[r2SCAN+rVV10] Mo4Te3 (Pmm2, orthorhombic): volume of the unit cell (70 atoms) = 1555 Å³, volume per atom = 22.21 Å³
[r2SCAN+rVV10] HgGaBSe4 (Pc, monoclinic): conventional cell volume (Z = 2) = 322.8 Å³, volume per atom = 23.06 Å³
[r2SCAN] Ir2ZnB2 (I4/mmm, tetragonal): cell volume V = 111.0 Å³, number of atoms in the cell = 10
[SevenNet-l3i5 (machine-learned potential)] TiNbO4 (I-4m2, tetragonal): conventional cell volume = 152.5 Å³, number of formula units Z = 2
[r2SCAN+U] ordered Sr0.25Ca0.75CrO2 (Pmm2, orthorhombic): unit cell volume = 213.8 Å³, number of atoms in the cell = 16
[SCAN+rVV10] RbIrF6 (rubidium hexafluoroiridate(V)) (R-3m, rhombohedral) (remark: doubtful): cell volume V (hexagonal axes) = 369.8 Å³, number of atoms in the cell = 24
[PBEsol] GaVO4 (gallium orthovanadate) (C2/m, monoclinic): cell volume V (24 atoms) = 271.7 Å³
[PBEsol] RhAuSn2 (P-3m1): unit cell volume = 82.59 Å³, number of atoms in the cell = 4
[PET-MAD-S 1.6+D3(BJ) (machine-learned potential)] Ag4Mg2Ge2Te7S (P1): unit cell volume = 478.9 Å³, number of formula units Z = 1, volume per atom = 29.93 Å³
[r2SCAN+rVV10] In(TeO3)Br (Pnma, orthorhombic): volume of the conventional unit cell = 429.6 Å³, number of atoms in the cell = 24
[r2SCAN] Zr2Nb2C3O (R-3m, rhombohedral): conventional cell volume (hexagonal axes) = 286.1 Å³, number of formula units Z = 3
[PBEsol] DyRu2Si2 (I4/mmm, tetragonal): volume of the unit cell = 162.7 Å³, number of formula units Z = 2
[PET-OMat-S (machine-learned potential)] Ba2AgCd4Al3 (P-4m2, tetragonal): cell volume V = 268.2 Å³, number of formula units Z = 1
[r2SCAN+rVV10] Sr2AgHgSnBi (P3m1, trigonal): unit cell volume (6 atoms) = 172.6 Å³
[r2SCAN] InAg3O2 (Cmme, orthorhombic): unit cell volume (24 atoms) = 444.1 Å³
[r2SCAN+rVV10] Cs3SrPu2Br9 (P-3m1): volume of the conventional unit cell = 610.6 Å³, number of atoms in the cell = 15